Calculated properties

C22H14Br2O2 (P-1) by r2SCAN+rVV10 → electrons per atom (filled shells, C 2p) 2.7, band centre from the valence band top (filled shells, C 2p) -5.49 eV, electrons per atom (filled shells, H 1s) 0.7, band centre from the valence band top (filled shells, H 1s) -6.21 eV, electrons per atom (filled shells, O 2p) 4.4, band centre from the valence band top (filled shells, O 2p) -4.78 eV